Simulation summary

1. Sc2Ir5GeB2 in P4/mbm: r²SCAN Ge 4p electron count per atom (filled states) 2.9, barycentre of the filled part of the Ge 4p band referenced to the Fermi energy -5.10 eV, B 2p electron count per atom (filled states) 2.6, barycentre of the filled part of the B 2p band referenced to the Fermi energy -5.46 eV
2. NbAlB4 in #71: r²SCAN C44 124 GPa, C55 171 GPa, C66 205 GPa
3. manganese borohydride in #142: r²SCAN density-of-states mass of conduction electrons 2.4 m₀, effective conduction band density of states (300 K) 9.1e+19 cm⁻³, separation between the lowest conduction band and the next one of the same spin 0.34 eV, mh 7.3 m₀, mdh* 5.3 m₀, Nv at 300 K 3.1e+20 cm⁻³
4. Rb3K3Hg3Te2Se in #44, under 4 GPa: r²SCAN maximum distance from Rb to its first-shell neighbors 4.275 Å, volumetric strain -14.93 %
5. Na3Cd2SbS6 in #12, 121Sb Mössbauer parameters: r²SCAN Sb Mössbauer shift δ (w.r.t. InSb) 2.85 mm/s, quadrupolar coupling constant at the Sb nucleus 0.75 mm/s, principal component of the electric field gradient at the antimony site -1.70 ×10²¹ V/m², ηQ(Sb) 0.61
6. RbCu2H3Se2O10 in C2/m: r2SCAN+U H–O nearest-neighbor distance 0.97 Å, Se–O nearest-neighbor distance 1.62 Å, Cu–O nearest-neighbor distance 1.94 Å, Rb–O nearest-neighbor distance 2.84 Å
7. LiH in Fm-3m: r2SCANh formation enthalpy -0.48 eV per atom; vs lab value: formation enthalpy = -90.8 kJ/mol (rock-salt, 298 K)
8. V2MoFe in P4/mmm: r²SCAN ⟨ε2^inter⟩ (800–2500 nm) 40
9. Sc2HfNiIr2Al3 in #38: r²SCAN scandium 3d density of states at the Fermi energy per eV per scandium atom 0.68, hafnium 5d density of states at the Fermi energy per eV per hafnium atom 0.70, nickel 3d density of states at the Fermi energy per eV per nickel atom 0.43, iridium 5d density of states at the Fermi energy per eV per iridium atom 0.38, aluminum 3p density of states at the Fermi energy per eV per aluminum atom 0.48
10. Cu2ZrTeSe2 in #12, electrons as charge carriers: r2SCAN + SOC (remark: The undoped crystal's own electrons and holes change the coefficient by 10 μV/K or more up to 10¹⁸ per cm³ at 300 K, up to 10¹⁹ at 600 K and up to 10²⁰ at 900 K, and the second set's often at heavier doping and lower temperature too. Those values, of which some even have their sign reversed, hang on the gap, and on giving electrons and holes the same relaxation time. r2SCAN usually makes a gap too narrow. HSE06 gives these bands a gap of 0.57 eV) thermopower S with 1e+18 carriers/cm³ at 300 K -277 μV/K, thermopower S with 1e+19 carriers/cm³ at 300 K -292 μV/K, thermopower S with 1e+20 carriers/cm³ at 300 K -124 μV/K, thermopower S with 1e+21 carriers/cm³ at 300 K -10 μV/K
11. amorphous Si4N2O5, Cl in an interstitial position, mean across sites, Fermi energy at the valence band edge, with molecular Cl2 as the reference state: HSE (remark: this method failed its lab check in oxides; a learned potential made the glass; HSE06 spreads holes too much in silica) ΔHf of the defect, charge state +1 0.15 eV, ΔHf of the defect, charge state 0 1.20 eV, ΔHf of the defect, charge state -1 2.66 eV
12. In3GaN4 in I-42m, +2% biaxial strain in the (001) plane: GFN1-xTB (tight binding) cell volume per atom 16.3 Å^3/atom
13. Sc2RuInC in #123: r²SCAN reflectivity for light of wavelength 450 nm 47 %, reflectivity for light of wavelength 550 nm 45 %, reflectivity for light of wavelength 633 nm 52 %, reflectivity for light of wavelength 650 nm 53 %
14. C20H4F10O6 in #14, F vacancy, site 4e, (x, y, z) = (0.1, 0.03, 0.67), μ limit with the lowest defect E_form: r2SCAN+rVV10 with HSE06 band edges energy of formation for net charge +1 with the electron chemical potential at the VBM -0.03 eV, energy of formation for net charge 0 with the electron chemical potential at the VBM 0.46 eV, energy of formation for net charge -1 with the electron chemical potential at the VBM 3.71 eV
15. C6H16O14 in #2: HSE06+BSE ground-state direct-exciton binding energy 1.146 eV, lowest optically allowed excitonic transition energy 6.311 eV, real part of the complex refractive index at 589 nm with excitonic effects 1.636
16. Sc3Mo3Ru10B4 in Amm2: r²SCAN Sc 3d electron count per atom (filled states) 1.8, barycentre of the filled part of the Sc 3d band referenced to the Fermi energy -2.22 eV, Mo 4d electron count per atom (filled states) 5.0, barycentre of the filled part of the Mo 4d band referenced to the Fermi energy -3.21 eV, Ru 4d electron count per atom (filled states) 7.2, barycentre of the filled part of the Ru 4d band referenced to the Fermi energy -2.84 eV